Compound & Space group & Case & Functional & Result \\
\hline
orthorhombic Cs2NaLuAs2 & Ibam, No. 72 & - & r2SCAN+rVV10 & field gradient Vzz (Cs) -2.28 ×10²¹ V/m²; field gradient's asymmetry (Cs) 0.39; quadrupole coupling size (Cs) 0.189 MHz; highest NQR line (Cs) 0.040 MHz; field gradient Vzz (Na) 0.91 ×10²¹ V/m²; field gradient's asymmetry (Na) 0.93 \\
ZnNbF6 & C2/m & - & DFT-r2SCAN & energy above hull 24 meV/atom; cohesive energy 4.64 eV/atom; density 3.91 g/cm³ \\
cubic Cs3Re3S4I4 & Fm-3m, No. 225 & neutral S vacancy (VS), S-rich & r2SCAN+rVV10 & formation energy 2.95 eV \\
AgTiNbO5 & P-1 & - & DFT-r2SCAN & net magnetic moment 0.00 μB per atom \\
monoclinic RbCr(C2O4)2·2H2O & C2/m, No. 12 & - & r2SCAN+U & net magnetic moment 0.15 μB per atom \\
monoclinic C6H8FeKN3O10 & P2/c, No. 13 & - & r2SCAN+U+rVV10 & electrons per atom (filled shells, O 2p) 4.8; band centre from the valence band top (filled shells, O 2p) -4.64 eV; electrons per atom (filled shells, N 2p) 3.4; band centre from the valence band top (filled shells, N 2p) -5.46 eV; electrons per atom (filled shells, H 1s) 0.4; band centre from the valence band top (filled shells, H 1s) -8.39 eV \\
orthorhombic CsLa2CuTeSe3 & Cmcm, No. 63 & - & r2SCAN+rVV10 & band centre from the valence band top (filled shells, Cu 3d) -1.45 eV; electrons per atom (filled shells, Te 5s) 1.7; band centre from the valence band top (filled shells, Te 5s) -10.15 eV; electrons per atom (filled shells, Te 5p) 4.7; band centre from the valence band top (filled shells, Te 5p) -1.68 eV; electrons per atom (filled shells, Se 4p) 4.8 \\
rhombohedral K2TlSmI6 & R3, No. 146 & - & r2SCAN+rVV10 shifted to the HSE06 gap & refractive index at 589 nm (across c) 2.04; refractive index at 589 nm (along c) 2.03 \\